crystal	space group	theory	Fermi-level density of states [per eV per atom]
SrIr12B6	R-3m, No. 166	r²SCAN	0.68
Pr7Co6Al7	P4/mbm, No. 127	r²SCAN	0.45
BaAg3	R-3m, No. 166	r²SCAN	0.35
La12MgAl3	P4/mmm, No. 123	r²SCAN	1.30
CuMnTe4	P2/m, No. 10	r2SCAN+rVV10	0.48
CrRh5Cu2	I4/mmm, No. 139	r²SCAN	0.86
NbCoAu	Cmcm	r²SCAN	0.53
MgCoRu2C	P4/mmm	r²SCAN	0.70
C8H4Cl2S8	C2/m	r2SCAN+rVV10	0.075
NdCoGe	P4/nmm, No. 129	r²SCAN	0.37
Ba2Mo15Se19	R-3c, No. 167	r²SCAN	0.52
Ac2GaSi	P2_1/m, No. 11	r²SCAN	0.44
Ti3WRh2	P4/mmm, No. 123	r²SCAN	0.59
Zr9Nb4O3	P63/mmc	r²SCAN	0.58
MgAgSn2	P4/mmm	r²SCAN	0.33
ZrTa2Co9	R-3m, No. 166	r²SCAN	1.16